compound & symmetry & theory & near-Fermi-level density of states (DOS, window half-width ≈ 0.2 eV) [states/eV per atom] \\
\hline
tetragonal CrMo₈ & I4/mmm, tetragonal & r2SCAN & 0.570 \\